Simulation summary

Task: estimate the PBE result for SnSi4Ge2C3 [#44].
Answer: conventional cell volume (20 atoms) 308.5 Å³

Task: estimate the MACE-MPA-0+D3(BJ) (machine-learned potential) result for Ga3AlP3Sb [#8].
Answer: unit cell volume 352.3 Å³, number of atoms in the cell 16 and volume per atom 22.02 Å³

Task: estimate the LDA result for AlS2 [P-1] (remark: doubtful: it relaxed to a cell whose proportions differ from the given one's by over 8%).
Answer: unit cell volume 123.1 Å³ and number of atoms in the cell 6

Q: What does r2SCAN give for Na3VSe4 [#217]?
A: The cell volume is 395.2 Å³ and the number of atoms in the cell is 16.